We ran r2SCAN+SOC on TiTaC2 (P-6m2) and found that its average volume per atom is 12.5 Å³ per atom. We ran r²SCAN on RuCaAsF (P4/nmm) and found that its average volume per atom is 16.6 Å³ per atom.